Simulation summary

film of Ru(10-10) on Ta2N(10-10), lattice match 4
functional: r2SCAN+rVV10
work of separation: 4.81 J/m²
shortest distance across: 2.11 Å
contact potential: 0.624 eV